We ran r²SCAN on ReCoBe₄ (F4̄3m, No. 216) and found that its crystal density is 8.52 g/cm³, its energy above the convex hull of competing phases is 127 meV atom⁻¹, its cohesive energy is 4.76 eV per atom and its electronic DOS g(EF) is 0.42 per eV per atom.

When Sr2NiH4 (Pnma) is calculated with r²SCAN, the crystal density is 4.23 g/cm³, the energy above the convex hull of competing phases is 3 meV atom⁻¹ and the cohesive energy is 3.08 eV per atom.

We ran r²SCAN on LaRh₄B (P6/mmm, No. 191) (treated as non-magnetic) and found that its crystal density is 9.95 g/cm³, its cohesive energy is 5.88 eV per atom and its electronic DOS g(EF) is 0.997 per eV per atom.

Experimentally, MgH2 (P42/mnm) has a cohesive energy of 658.3 kJ/mol, or 2.274 eV per atom (298.15 K, atomisation enthalpy at 298 K). Experimentally, MgH2 (tetragonal, P42/mnm) has a density of 1.45 g/cm³ (298 K). We ran r²SCAN on fluorite-type MgH₂ and found that its crystal density is 1.65 g/cm³, its cohesive energy is 2.28 eV per atom and its electronic DOS g(EF) is 0.06 per eV per atom.

We ran r²SCAN on Y2NiSi2 (Cmcm) and found that its crystal density is 4.93 g/cm³, its cohesive energy is 5.27 eV per atom and its electronic DOS g(EF) is 0.81 per eV per atom.

When TiCoIrBe (F-43m) is calculated with r²SCAN, the crystal density is 10.70 g/cm³, the energy above the convex hull of competing phases is 15 meV atom⁻¹, the cohesive energy is 5.70 eV per atom and the electronic DOS g(EF) is 0.06 per eV per atom.

When Rb₃SbS₄ (Cmc2₁, No. 36) is calculated with r²SCAN, the crystal density is 3.17 g/cm³, the energy above the convex hull of competing phases is 12 meV atom⁻¹ and the cohesive energy is 3.14 eV per atom.

We ran GGA-PBEsol on Pt₄Al₅Si₃ (P4̄3m, No. 215) and found that its crystal density is 8.44 g/cm³ and its electronic DOS g(EF) is 0.35 per eV per atom.